Simulation summary

Ba<sub>2</sub>Sr<sub>3</sub>Al<sub>5</sub>Sn [#187]; r2SCAN meta-GGA; ρλ along the worst axis 42.3 ×10⁻¹⁶ Ω m²
MgBi<sub>4</sub>O<sub>8</sub> [#2], biaxial ε<sub>∥</sub> = -1%, (001) plane; HSE06 hybrid DFT; volume 15.1 Å³ per atom
La<sub>4</sub>Si<sub>2</sub>O<sub>7</sub>S<sub>3</sub> [#141], V<sub>La</sub><sup>×</sup>, Wyck. 16h, x/a = 0, y/b = 0.01, z/c = 0.34, La-rich chemical potentials; r2SCAN meta-GGA; formation energy 9.86 eV
α′-Ga<sub>2</sub>S<sub>3</sub> [#9]; r2SCAN+rVV10; modulus of rigidity 28 GPa; modulus of elasticity 69 GPa
BaMnF<sub>6</sub> [#166]; r2SCAN+U; μ_0M_s 0.32 T
Li(110) on Ta-ended Ta2N(10−11) (ε-Fe2N structure); r2SCAN+rVV10; work of separation W<sub>sep</sub> 2.45 J/m2; work of adhesion W<sub>ad</sub> (at most 2γ_metal) 1.10 J/m2; contact angle θ 0 °; equilibrium interfacial distance d<sub>0</sub> 1.41 Å
B2 RuAl [Pm-3m], (110) surface; r2SCAN meta-GGA; E<sub>vac</sub> − E<sub>F</sub> 4.77 eV
Na<sub>2</sub>CdSnSe<sub>2</sub>S<sub>2</sub> [#5]; r2SCAN+rVV10; electron effective mass m* 0.36 m0
Mn2TiSnO6 [R3]; r2SCAN+U and HSE06; largest longitudinal piezoelectric stress constant 1.55 C m⁻²; effective d<sub>33</sub> along the optimum direction 7.2 pC/N; largest shear piezoelectric modulus d 9.2 pC/N; magnitude of the hydrostatic piezoelectric coefficient d<sub>h</sub> 5.0 pC/N; maximum longitudinal g coefficient 29.6 mV m/N; maximum k_t² 3.9 %
K2NpCl6 [C2/m]; r2SCAN+rVV10; magnitude of the Np spin magnetic moment with spin-orbit coupling 2.71 Bohr magnetons; total spin moment M<sub>spin</sub> with spin–orbit coupling (SOC) 2.87 μB per formula unit
CsAmI<sub>3</sub> [#63]; r2SCAN+rVV10; net magnetic moment μ 1.40 μB/atom
BaLuB<sub>2</sub>O<sub>6</sub> [#148]; r2SCAN meta-GGA; lowest zone-center optical phonon frequency (negative if imaginary) 47.13 cm⁻¹
C<sub>14</sub>H<sub>10</sub>O<sub>2</sub>N<sub>2</sub>Br<sub>2</sub> [#2]; r2SCAN+rVV10; unsigned quadrupole coupling constant (QCC) of N 4.22 MHz; frequency of the uppermost N NQR line 3.62 MHz; V<sub>zz</sub>(Br) 73.5 ×10²¹ V/m²; asymmetry parameter of the electric field gradient at Br 0.06; unsigned quadrupole coupling constant (QCC) of Br 549 MHz; frequency of the uppermost Br NQR line 275 MHz
WMo<sub>2</sub>Si<sub>6</sub> [#21]; r2SCAN meta-GGA; modulus of rigidity 166 GPa; modulus of elasticity 400 GPa; Poisson's coefficient ν 0.21; D<sub>calc</sub> 7.54 g cm⁻³; K 227 GPa; universal anisotropy index A^U 0.05
Cu<sub>2</sub>FeGeS<sub>4</sub> [#121]; r2SCAN meta-GGA; T<sub>CW</sub> -80 K
FeCo<sub>8</sub>Ir<sub>2</sub> [#12]; r2SCAN meta-GGA; ρλ along the worst axis 12.0 ×10⁻¹⁶ Ω m²; transport spin polarization 21 %